Computed values

According to DFT-PBEsol, TiSnSr2O6 (#123) has a volume of the conventional unit cell of 126.4 Å³ and a number of atoms in the cell of 10.